First-principles data

PBEsol gives Sc8FeRu3Pd4 in I4/mmm a unit cell volume (Z = 2) of 524.7 Å³.